First-principles data

cubic Fr₂KLuI₆ [Fm3̄m, cubic] / LDA / lowest optical phonon at the zone centre (negative if imaginary): -25.16 cm⁻¹